Calculated properties

Within HSE06 hybrid DFT, InCo$_3$C [Pm-3m, no. 221] (remark: doubtful: a missing or small moment may come from starting with too little spin, or none) is found to have a unit-cell volume of 53.45 Å³, a number of atoms in the cell of 5 and a volume per atom of 10.69 Å³.

Within r2SCAN meta-GGA, Mo$_3$WNb [C2/m, no. 12] is found to have a unit cell volume (20 atoms) of 322.0 Å³.

IrTaV$_2$ [P4$_2$/mmc, no. 131] was studied in HSEsol, where its volume of the conventional unit cell equals 114.6 Å³ and its number of formula units Z equals 2.

Within r2SCAN+rVV10, MoWTe$_4$ [R3m, no. 160] is found to have a unit cell volume (hexagonal axes) of 465.6 Å³ and a number of formula units Z of 3.